crystal, symmetry, functional, result
Pt3Sb2, "P-3m1, #164", r2SCAN, states at the Fermi level per eV per atom of its element (Pt 5d) 0.30; states at the Fermi level per eV per atom of its element (Sb 5s) 0.098; states at the Fermi level per eV per atom of its element (Sb 5p) 0.31
K2TeO3, "P-3, #147", r2SCAN, rms displacement along one axis at 298 K (K) 0.146 Å; rms displacement along one axis at 298 K (Te) 0.115 Å; rms displacement along one axis at 298 K (O) 0.164 Å